rhombohedral RbNdO2(10-14)/tetragonal BaTiO3(110) junction; r²SCAN+rVV10 with HSE06 band edges (remark: 4f levels left out); valence offset (film less substrate): 0.686 eV; conduction offset (film less substrate): 2.19 eV
FrTaSiS5 in P-1; r²SCAN+rVV10; mean Bader charge (Fr): 0.85 e; mean Bader charge (Ta): 2.22 e; mean Bader charge (Si): 2.68 e; mean Bader charge (S): -1.15 e
ZrPd2Ga in Fm-3m; DFT (PBEsol); density of states within about 0.2 eV of the Fermi level: 0.668 states/eV per atom; mean Fermi velocity: 3.854 10⁵ m/s
cubic LiF(100) on tetragonal KN3(001), lattice match 2; r²SCAN+rVV10; work of separation: 0.213 J/m²; shortest distance across: 2.40 Å; interface dipole: 0.111 eV
ScRhSi2 in Pnma, holes; HSE06 + SOC; Seebeck coefficient at 300 K (doping 1e+18 per cm³): 0 μV/K; Seebeck coefficient at 300 K (doping 1e+19 per cm³): 0 μV/K; Seebeck coefficient at 300 K (doping 1e+20 per cm³): -1 μV/K; Seebeck coefficient at 300 K (doping 1e+21 per cm³): 2 μV/K
Rb5Ti4O6F9 in P6_3/mmc; HSE06 hybrid DFT; calculated band gap: 4.5 eV
Mg2BN2Br(110) surface in C2/c; r2SCAN meta-GGA; surface energy: 0.7 J/m2
Mg2PbSe2Te in Cmc2_1; LAK; hole mass (harmonic mean over directions): 1.213 m_e